Calculated properties

1. MgSbAsO6 in No. 163, temp. 300 K: r2SCAN cubic forces at classical thermal displacements percent of harmonic 11, four phonon percent of heat carrying phonons scattering 3, tunnelling percent of conductivity 3
2. AgAuGa2Se4 in I-4: r2SCAN+rVV10 electron mass (in the ab plane) 0.069 m_e, electron mass (along c) 0.046 m_e